BaGe(AsO4)2 (No. 12), (11-2) surface, O termination above O, O, O and BaGeAs2 / r²SCAN / γ_surf: 0.62 J m-2
C6H4Br2S3 (No. 14) / HSE06 / calculated minimum direct band gap: 3.87 eV / calculated band gap with SOC: 3.82 eV